Simulation summary

We ran r2SCAN+rVV10 on C12H12N2O4 in P-1, no. 2 and found that its electron density of states mass is 6.8 m_e, its effective density of conduction states at 300 K is 4.4e+20 per cm³, its distance to the next conduction band is 0.06 eV, its hole mass is 28 m_e, its hole density of states mass is 15 m_e and its effective density of valence states at 300 K is 1.4e+21 per cm³.
We ran r2SCAN+rVV10 on Ag2Cl5In in Cm, no. 8 and found that its electron density of states mass is 0.44 m_e, its effective density of conduction states at 300 K is 7.2e+18 per cm³, its distance to the next conduction band is 1.04 eV, its hole mass is 2.3 m_e, its hole density of states mass is 3.1 m_e and its effective density of valence states at 300 K is 1.4e+20 per cm³.
When NaLiAg2Cl4 in Pmn21 is calculated with r2SCAN+rVV10, the electron density of states mass is 0.32 m_e, the effective density of conduction states at 300 K is 4.6e+18 per cm³, the distance to the next conduction band is 0.93 eV, the hole mass is 0.80 m_e, the hole density of states mass is 1.9 m_e and the effective density of valence states at 300 K is 6.6e+19 per cm³.
We ran r2SCAN on In3Ru in P42/mnm, no. 136 and found that its electron density of states mass is 1.8 m_e, its effective density of conduction states at 300 K is 6.3e+19 per cm³, its distance to the next conduction band is 0.00 eV, its hole mass is 0.43 m_e, its hole density of states mass is 1.1 m_e and its effective density of valence states at 300 K is 3e+19 per cm³.
We ran r2SCAN+U on MnO4Zn3 in Pmn21, no. 31 and found that its electron density of states mass is 0.10 m_e, its effective density of conduction states at 300 K is 8.2e+17 per cm³, its distance to the next conduction band of its spin is 4.44 eV, its distance to the conduction bottom of the other spin is 0.37 eV, its hole mass is 1.9 m_e and its hole density of states mass is 1.5 m_e.
When BaCdClSb in P4/nmm, no. 129 is calculated with r2SCAN+rVV10, the electron density of states mass is 0.29 m_e, the effective density of conduction states at 300 K is 4e+18 per cm³, the distance to the next conduction band is 1.52 eV, the hole mass is 0.46 m_e, the hole density of states mass is 1.5 m_e and the effective density of valence states at 300 K is 4.4e+19 per cm³.
We ran r2SCAN+rVV10 on BaBr6Rb2Sr in P21/c, no. 14 and found that its electron density of states mass is 0.37 m_e, its effective density of conduction states at 300 K is 5.6e+18 per cm³, its distance to the next conduction band is 0.66 eV, its hole mass is 5.6 m_e, its hole density of states mass is 6.3 m_e and its effective density of valence states at 300 K is 4e+20 per cm³.
When C16H15Br3S2 in P-1, no. 2 is calculated with r2SCAN+rVV10, the electron density of states mass is 4.7 m_e, the effective density of conduction states at 300 K is 2.6e+20 per cm³, the distance to the next conduction band is 0.01 eV, the hole mass is 2.7 m_e, the hole density of states mass is 3.4 m_e and the effective density of valence states at 300 K is 1.6e+20 per cm³.
When Na6Fe2(CO3)4(SO4) in Fddd is calculated with r2SCAN+U, the electron density of states mass is 11 m_e, the effective density of conduction states at 300 K is 9.2e+20 per cm³, the distance to the next conduction band of its spin is 0.00 eV, the hole mass is 26 m_e, the hole density of states mass is 17 m_e and the effective density of valence states at 300 K is 1.8e+21 per cm³.
When Au2BaS4Sn in C2221, no. 20 is calculated with r2SCAN+rVV10, the electron density of states mass is 0.39 m_e, the effective density of conduction states at 300 K is 6.1e+18 per cm³, the distance to the next conduction band is 0.64 eV, the hole mass is 0.52 m_e, the hole density of states mass is 0.54 m_e and the effective density of valence states at 300 K is 1e+19 per cm³.
We ran r2SCAN+U+rVV10 on Cl5HgMnTl in C2/c, no. 15 and found that its electron density of states mass is 2.1 m_e, its effective density of conduction states at 300 K is 7.6e+19 per cm³, its distance to the next conduction band of its spin is 0.09 eV, its hole mass is 3.2 m_e, its hole density of states mass is 4.2 m_e and its effective density of valence states at 300 K is 2.2e+20 per cm³.
We ran r2SCAN+rVV10 on Sc2Se3 (scandium(III) selenide) in R-3m, no. 166 and found that its electron density of states mass is 2.0 m_e, its effective density of conduction states at 300 K is 7.1e+19 per cm³, its distance to the next conduction band is 0.80 eV, its hole mass is 0.76 m_e, its hole density of states mass is 2.4 m_e and its effective density of valence states at 300 K is 9.6e+19 per cm³.
We ran r2SCAN on SrAlF5 in P21/c and found that its electron density of states mass is 0.55 m_e, its effective density of conduction states at 300 K is 1e+19 per cm³, its distance to the next conduction band is 1.10 eV, its hole mass is 35 m_e, its hole density of states mass is 19 m_e and its effective density of valence states at 300 K is 2.1e+21 per cm³.
When Bi2CuO12Se4 in P21/c, no. 14 is calculated with r2SCAN, the electron density of states mass is 8.7 m_e, the effective density of conduction states at 300 K is 6.5e+20 per cm³, the distance to the next conduction band of its spin is 1.88 eV, the hole mass is 22 m_e, the hole density of states mass is 11 m_e and the effective density of valence states at 300 K is 9.6e+20 per cm³.
We ran r2SCAN on F7In3Np in Cm, no. 8 and found that its electron density of states mass is 25 m_e, its effective density of conduction states at 300 K is 3.1e+21 per cm³, its distance to the next conduction band of its spin is 0.13 eV, its distance to the conduction bottom of the other spin is 0.46 eV, its hole mass is 2.5 m_e and its hole density of states mass is 2.7 m_e.
We ran r2SCAN on NaO4PrTi in P4/nmm, no. 129 and found that its electron density of states mass is 2.4 m_e, its effective density of conduction states at 300 K is 9.2e+19 per cm³ and its distance to the next conduction band is 0.00 eV.
We ran r2SCAN+rVV10 on Br6NaPuTl in P-31c, no. 163 and found that its electron density of states mass is 13 m_e, its effective density of conduction states at 300 K is 1.2e+21 per cm³, its distance to the next conduction band of its spin is 0.00 eV, its distance to the conduction bottom of the other spin is 1.19 eV, its hole mass is 1.0 m_e and its hole density of states mass is 0.64 m_e.
We ran r2SCAN+rVV10 on Ag2HfTe4Tl2 in C2/m, no. 12 and found that its electron density of states mass is 0.49 m_e, its effective density of conduction states at 300 K is 8.6e+18 per cm³, its distance to the next conduction band is 0.98 eV, its hole mass is 0.61 m_e, its hole density of states mass is 1.0 m_e and its effective density of valence states at 300 K is 2.6e+19 per cm³.
When Ba2CeSe5Zn in Cmc21, no. 36 is calculated with r2SCAN+rVV10, the electron density of states mass is 27 m_e, the effective density of conduction states at 300 K is 3.6e+21 per cm³, the distance to the next conduction band is 0.00 eV, the hole mass is 1.1 m_e, the hole density of states mass is 1.5 m_e and the effective density of valence states at 300 K is 4.8e+19 per cm³.
When SSe2 in C2, no. 5 is calculated with r2SCAN+rVV10, the electron density of states mass is 0.64 m_e, the effective density of conduction states at 300 K is 1.3e+19 per cm³, the distance to the next conduction band is 0.07 eV, the hole mass is 0.54 m_e, the hole density of states mass is 2.4 m_e and the effective density of valence states at 300 K is 9.4e+19 per cm³.
We ran r2SCAN+U on Ta2MoO6 in P-31m and found that its electron density of states mass is 2.5 m_e, its effective density of conduction states at 300 K is 9.7e+19 per cm³, its distance to the next conduction band of its spin is 0.49 eV, its hole mass is 1.2 m_e, its hole density of states mass is 2.3 m_e and its effective density of valence states at 300 K is 8.6e+19 per cm³.
We ran r2SCAN on Li8NpS6 in R-3, no. 148 and found that its electron density of states mass is 3.5 m_e, its effective density of conduction states at 300 K is 1.6e+20 per cm³, its distance to the next conduction band of its spin is 0.05 eV, its distance to the conduction bottom of the other spin is 0.66 eV, its hole mass is 8.0 m_e and its hole density of states mass is 9.1 m_e.
We ran r2SCAN+U on FeGdKO3 in Cmcm, no. 63 and found that its electron density of states mass is 0.42 m_e, its effective density of conduction states at 300 K is 6.8e+18 per cm³, its distance to the next conduction band of its spin is 0.37 eV, its distance to the conduction bottom of the other spin is 0.55 eV, its hole mass is 6.1 m_e and its hole density of states mass is 4.4 m_e.
When Br2CdITl in P21/m, no. 11 is calculated with r2SCAN+rVV10, the electron density of states mass is 0.55 m_e, the effective density of conduction states at 300 K is 1e+19 per cm³, the distance to the next conduction band is 0.60 eV, the hole mass is 1.1 m_e, the hole density of states mass is 2.4 m_e and the effective density of valence states at 300 K is 9.2e+19 per cm³.